Calculated properties

Task: estimate the HSE06 result for a film, in (110) orientation, of TaMn (ca. 13 Å thick, outermost manganese exchanged for ruthenium).
Answer: density of states within about 0.2 eV of the Fermi level 0.320 states/eV per atom

Q: What does SCAN give for CoRh2Au in I-4m2?
A: The density of states within about 0.2 eV of the Fermi level is 0.824 states/eV per atom, the mean Fermi velocity is 3.431 10⁵ m/s, the spin polarisation near the Fermi level is -54.46 % and the largest spin moment on one atom is 2.234 μB.

Q: What does LDA give for RhSn2 in Fm-3m?
A: The density of states within about 0.2 eV of the Fermi level is 0.403 states/eV per atom and the mean Fermi velocity is 8.174 10⁵ m/s.

Task: estimate the LDA result for Ti3SiGe in Cmcm.
Answer: density of states within about 0.2 eV of the Fermi level 0.771 states/eV per atom

Task: estimate the r2SCAN+SOC result for BaPt3Cu2 in P6/mmm (uniaxial strain ε = +2.4% along [0001]).
Answer: density of states within about 0.2 eV of the Fermi level 0.412 states/eV per atom, energy relative to the unstrained cell 5.319 meV/atom and uniaxial stress, positive in tension 4.263 GPa

Task: estimate the vdW-DF3-opt2 result for ordered Hf0.5Zr0.5Au in P4mm.
Answer: density of states within about 0.2 eV of the Fermi level 0.508 states/eV per atom and mean Fermi velocity 4.791 10⁵ m/s

Q: What does HSEsol give for Mg3La in Fm-3m (remark: doubtful: the k-mesh, or the interpolation on it, may be too coarse)?
A: The density of states within about 0.2 eV of the Fermi level is 0.380 states/eV per atom and the mean Fermi velocity is 7.240 10⁵ m/s.

Task: estimate the WC result for Al4GaN4As in I-4m2.
Answer: density of states within about 0.2 eV of the Fermi level 0.113 states/eV per atom

Task: estimate the WC result for BeAg2SnTe4 in I-42m.
Answer: density of states within about 0.2 eV of the Fermi level 0.199 states/eV per atom

Q: What does r²SCAN give for the (010) facet of PdTeSe in P21/m (7.8 Å thick)?
A: The density of states within about 0.2 eV of the Fermi level is 0.529 states/eV per atom.

Task: estimate the WC result for the (110) facet of ordered MgZr0.5Ti0.5 in P4mm (4.2 Å thick).
Answer: density of states within about 0.2 eV of the Fermi level 1.222 states/eV per atom

Task: estimate the r2SCAN+rVV10 result for PtGaF6 in C2/m (remark: doubtful: the average over energy may be far from the value at the Fermi level itself, and can even change the other way).
Answer: density of states within about 0.2 eV of the Fermi level 0.683 states/eV per atom

Q: What does PBEsol give for the (010) surface of RhPtGe2 in Pmn21 (16.6 Å film)?
A: The density of states within about 0.2 eV of the Fermi level is 0.424 states/eV per atom.

Q: What does r²SCAN give for MgScAu2 in Fm-3m?
A: The density of states within about 0.2 eV of the Fermi level is 0.476 states/eV per atom, the mean Fermi velocity is 7.834 10⁵ m/s, the Drude plasma energy (mean over directions) is 6.709 eV and the resistivity times mean free path, ρλ (mean over directions) is 9.300 10⁻¹⁶ Ω m².

Q: What does HSEsol give for MgRh2 in Fd-3m?
A: The density of states within about 0.2 eV of the Fermi level is 0.612 states/eV per atom.

Task: estimate the HSE06 result for NbMnNiAl in F-43m (remark: doubtful: a missing or small moment may come from starting with too little spin, or none).
Answer: density of states within about 0.2 eV of the Fermi level 0.593 states/eV per atom, mean Fermi velocity 3.459 10⁵ m/s, shear modulus (Hill average) 79.55 GPa, Young's modulus (Hill average) 210.9 GPa, elastic constant C11 249.2 GPa and elastic constant C12 177.4 GPa

Task: estimate the PBEsol result for Nb2W3Mo4 in P-3m1 (+1% biaxial strain in the (0001) plane).
Answer: density of states within about 0.2 eV of the Fermi level 0.514 states/eV per atom, energy relative to the unstrained cell 4.030 meV/atom and mean in-plane stress, positive in tension 3.848 GPa

Task: estimate the r2SCAN+rVV10 result for C38-type manganese aluminum germanide (under 15 GPa).
Answer: density of states within about 0.2 eV of the Fermi level 0.276 states/eV per atom, spin polarisation near the Fermi level 30.50 % and largest spin moment on one atom 2.292 μB
In the lab, MnAlGe (Cu2Sb type, P4/nmm) at ambient pressure shows an ordered moment of 1.7 μB (for Mn, M(I) site).

Task: estimate the r²SCAN result for Pd4CuAg in C2/m.
Answer: density of states within about 0.2 eV of the Fermi level 1.139 states/eV per atom

Q: What does PBEsol give for V6Pd2CuAu in Amm2?
A: The density of states within about 0.2 eV of the Fermi level is 0.849 states/eV per atom.

Task: estimate the TM result for Ba2MnNbO6 in Fm-3m (remark: not the ground state).
Answer: density of states within about 0.2 eV of the Fermi level 0.184 states/eV per atom, spin polarisation near the Fermi level 98.84 % and largest spin moment on one atom 3.642 μB

Q: What does HSEsol give for Ge5Si2C in Cmm2?
A: The density of states within about 0.2 eV of the Fermi level is 0.029 states/eV per atom.

Task: estimate the r²SCAN result for Hf2RuCu in Fm-3m.
Answer: density of states within about 0.2 eV of the Fermi level 0.672 states/eV per atom and mean Fermi velocity 3.915 10⁵ m/s

Q: What does r²SCAN give for antiperovskite Ni3GaC?
A: The density of states within about 0.2 eV of the Fermi level is 0.420 states/eV per atom, the shear modulus (Hill average) is 70.05 GPa, the Young's modulus (Hill average) is 189.7 GPa, the elastic constant C11 is 378.9 GPa, the elastic constant C12 is 134.9 GPa and the elastic constant C44 is 47.48 GPa.

Q: What does MS-PBEl give for the (100) facet of VPt2Pd6 in Fmmm (3.8 Å thick) (remark: doubtful)?
A: The density of states within about 0.2 eV of the Fermi level is 1.029 states/eV per atom.

Q: What does PBEsol give for W2B3 in Cmcm (on the lattice of Cr2B3)?
A: The density of states within about 0.2 eV of the Fermi level is 0.308 states/eV per atom, the shear modulus (Hill average) is 340.4 GPa, the Young's modulus (Hill average) is 883.6 GPa, the Poisson's ratio (Hill average) is 0.298, the longitudinal speed of sound in a polycrystal is 8.249 km/s and the transverse speed of sound in a polycrystal is 4.426 km/s.

Q: What does LDA give for Cd3SnTe4 in Pm-3m (shear strain of +1.5% between the [110] and [001] directions)?
A: The density of states within about 0.2 eV of the Fermi level is 0.209 states/eV per atom, the energy relative to the unstrained cell is 0.387 meV/atom and the shear stress is 0.313 GPa.

Task: estimate the LDA result for mercury(II) oxide in R3m.
Answer: density of states within about 0.2 eV of the Fermi level 0.089 states/eV per atom

Q: What does HSE06 give for SrFe2C2 in I4/mmm?
A: The density of states within about 0.2 eV of the Fermi level is 0.174 states/eV per atom, the shear modulus (Hill average) is 89.33 GPa, the Young's modulus (Hill average) is 220.2 GPa, the elastic constant C11 is 427.6 GPa, the elastic constant C12 is 72.02 GPa and the elastic constant C13 is 36.22 GPa.

Q: What does HSE06 give for Ni5SbTe2 in I4/mmm?
A: The density of states within about 0.2 eV of the Fermi level is 0.401 states/eV per atom.

Task: estimate the r²SCAN result for V2CGe in R-3m.
Answer: density of states within about 0.2 eV of the Fermi level 0.907 states/eV per atom, mean Fermi velocity 3.399 10⁵ m/s, Drude plasma energy (mean over directions) 5.427 eV, Drude plasma energy (in the basal plane) 5.595 eV, Drude plasma energy (along c) 5.074 eV and resistivity times mean free path, ρλ (mean over directions) 7.035 10⁻¹⁶ Ω m²

Q: What does HSE06 give for Sc2ZrN in Immm?
A: The density of states within about 0.2 eV of the Fermi level is 0.587 states/eV per atom and the mean Fermi velocity is 3.396 10⁵ m/s.